{"formula": "ZnCr2ZrSe6", "sg": "#26", "xc": "r2SCAN+rVV10", "unit cell volume (Z = 8) [Å³]": 1774}
{"formula": "EuF2", "sg": "Fm-3m", "xc": "optB86b-vdW", "unit cell volume [Å³]": 195.8, "number of atoms in the cell": 12}